DFT results

Task: estimate the DFT-r2SCAN result for CoNbTe$_2$ [Cmce].
Answer: average spin moment per Co atom including induced moments 1.2 μB

Q: What does DFT-r2SCAN give for Sr$_2$AgZnF$_8$ [P$\bar{1}$]?
A: The average spin moment per Ag atom including induced moments is 1 μB.

Task: estimate the DFT-r2SCAN result for SrVGe3 [P63/mmc] (remark: The state that began with all its spins parallel has lost its moments, and lies 6.0 meV per spin above this order in r2SCAN, which is far less than parallel spins do in the model. So its spins don't follow the model, and none of these values can be relied on).
Answer: average spin moment per V atom including induced moments 0.63 μB

Task: estimate the r2SCAN+U result for WSi$_2$O$_6$ [C2/c].
Answer: average spin moment per W atom including induced moments 2 μB